Simulation summary

formula & symmetry & theory & result \\
\hline
Ni$_{2}$Mg$_{3}$Gd$_{2}$ & Cmmm & r2SCAN meta-GGA & volume 21.8 Å³/atom \\
ZnMg$_{4}$Ca$_{2}$ & R$\bar{3}$m & r2SCAN meta-GGA & nearest neighbours (Mg–Mg) 2.87 Å; nearest neighbours (Mg–Zn) 2.94 Å; nearest neighbours (Ca–Zn) 3.21 Å \\